Crystal  Symmetry  Theory  Result
La₂Co₂P₂N  #12  r²SCAN  magnetisation μ_0M 0.26 T; electron spin polarisation at ε_F -8 %
V₂FeB₂  #71  r²SCAN  magnetisation μ_0M 0.49 T; electron spin polarisation at ε_F 21 %
MgV₂O₄  #1  r2SCAN+U  magnetisation μ_0M 0.21 T
SrCaIrO₆  #163  r²SCAN  magnetisation μ_0M 0.086 T; electron spin polarisation at ε_F 99 %
RbLiNpO₃  #63  r²SCAN  magnetisation μ_0M 0.36 T
Ni₁₃Al₂  #2  r²SCAN  magnetisation μ_0M 0.47 T; electron spin polarisation at ε_F -62 %
AmReH₉  #194  r²SCAN  magnetisation μ_0M 0.87 T
Ta₂Ni₃Ru₃  #47  r²SCAN  magnetisation μ_0M 0.046 T; electron spin polarisation at ε_F 0.0 %
Hf₂Co₁₂Si₇  #174  r²SCAN  magnetisation μ_0M 0.25 T; electron spin polarisation at ε_F 40 %
Sc₃TiCo₈  #160  r²SCAN  magnetisation μ_0M 0.58 T; electron spin polarisation at ε_F -45 %
InSnVF6  P1  r2SCAN+U+rVV10  magnetisation μ_0M 0.17 T
V₄NiPt₅  #123  r²SCAN  magnetisation μ_0M 0.065 T; electron spin polarisation at ε_F -8 %
TlZnPuTe3  Cmcm  r2SCAN+rVV10  magnetisation μ_0M 0.30 T
MnPdRhO₆  #163  r²SCAN  magnetisation μ_0M 0.26 T; electron spin polarisation at ε_F 100 %
CaLa₃Co₈P₈  #123  r²SCAN  magnetisation μ_0M 0.10 T; electron spin polarisation at ε_F 0.0 %
FeNiPt  #38  r²SCAN  magnetisation μ_0M 1.31 T; electron spin polarisation at ε_F -53 %